Simulation summary

At the r²SCAN level, rhombohedral Mg₂PdCu₃(202̄5) surface in R3̄m, #166 shows a surface energy of 1.43 J/m².

At the r²SCAN level, orthorhombic Ti₂GaGe₃(104) surface in Amm2, #38 shows a surface energy of 1.42 J/m².

According to r²SCAN+rVV10, orthorhombic MgIn₃ON₃(010) surface in Pmc2₁, #26 has a surface energy of 1.38 J/m².

According to r²SCAN, triclinic Ta₃Ni₇(11̄1) surface in P1̄, #2 (no spin) has a surface energy of 2.76 J/m².

At the r²SCAN+rVV10 level, the (011) surface of güggenite (Cu₂MgO₃) (remark: may be polar) shows a surface energy of 1.16 J/m².

According to r²SCAN, cubic Cu₃Ni₄ZrO₁₂(211) surface in Im3̄, #204 has a surface energy of 1.52 J/m².

According to r²SCAN, monoclinic Zn₂TeS(301̄) surface in Cm, #8 has a surface energy of 0.40 J/m².

At the r²SCAN level, tetragonal NaNi₂Ge₂(104) surface in I4/mmm, #139 (no spin) shows a surface energy of 0.86 J/m².

At the r²SCAN level, the (021) surface of Rb2Mg3H8 in C2/m shows a surface energy of 0.29 J/m².

According to r²SCAN, hexagonal YCuSi(101̄0) surface in P6₃/mmc, #194 (half a plane of Y termination above CuSi) has a surface energy of 1.95 J/m².

At the r²SCAN level, the (021) surface of Y2Ni4Ga3 in Cmce (no spin) shows a surface energy of 1.42 J/m².

According to r²SCAN, hexagonal Ba₃SrTa₂O₉(101̄1) surface in P6₃/mmc, #194 (remark: perhaps lowered by a distortion) has a surface energy of 0.96 J/m².